V5Sb (Cmmm) was studied in r²SCAN, where its ħω_p equals 3.09 eV, its RMS Fermi velocity equals 2.69 ×10⁵ m/s, its λ × ρ_0 equals 14.9 ×10⁻¹⁶ Ω m², its lowest plasma frequency ω_p equals 2.92 eV, its largest principal plasma frequency equals 3.31 eV and its ρλ product along the best axis equals 13.1 ×10⁻¹⁶ Ω m². The (211) surface of W31Sn (Fm-3m) was studied in r²SCAN, where its surface energy γ equals 3.58 J/m². FeB-type MnB (spins 90° spiral) was studied in DFT-LDA (remark: doubtful: it includes the strain energy of another functional's geometry), where its ΔE vs. the calculation with initially parallel spins equals 36.15 meV per Mn atom. Within SCAN+rVV10, Ge2STe3 (Cm) is found to have a volume per atom of 33.2 Å³ per atom.